We ran r2SCAN on Sc8Ag2Al (C2/m) and found that its formation energy per atom is -0.14 eV atom⁻¹.
We ran r2SCAN+rVV10 on a tetragonal InGaAs2(001) [zincblende (100)]/tetragonal MgGeP2(001) junction (remark: not checked against measurements) and found that its valence band offset ΔEv (positive if lower in the substrate) is 0.67 eV and its conduction band offset ΔEc (positive if lower in the substrate) is -0.78 eV.
We ran M06-SX on MgLa2VO6 (#148) and found that its largest single-site spin moment (m_max) is 0.977 Bohr magnetons.
When Fm-3m HfN(100) on R3m BaTiO3(11-20) is calculated with r2SCAN+rVV10 (remark: this method failed a lab check: work of separation), the ideal work of separation (W_sep) is 1.88 J/m^2.
We ran r2SCAN+rVV10 on Fddd TiGe2(010) on Fd-3m MgCu2(111) and found that its ideal work of separation (W_sep) is 2.82 J/m^2, its closest atomic contact across the interface is 2.49 Å and its CPD is 0.184 eV.
When holes in the valence band of BeCN2 (#119) is calculated with HSE06 + SOC, the S at carrier concentration 1e+18 cm⁻³ and T = 600 K is 688 μV/K, the S at carrier concentration 1e+19 cm⁻³ and T = 600 K is 490 μV/K, the S at carrier concentration 1e+20 cm⁻³ and T = 600 K is 294 μV/K and the S at carrier concentration 1e+21 cm⁻³ and T = 600 K is 118 μV/K.
We ran r2SCAN on Lu3TaO7 (Cmcm) and found that its electron effective mass along c is 0.94 m_0 and its effective mass of electrons along the crystallographic a axis is 32 m_0.
When V_Dy in DyOF (#166) is calculated with HSE06 (remark: 4f levels left out), the E_CBM - E(+1/+3) is 5.76 eV, the E(0/+1) - E_VBM is 1.94 eV and the E_CBM - E(0/+1) is 4.73 eV.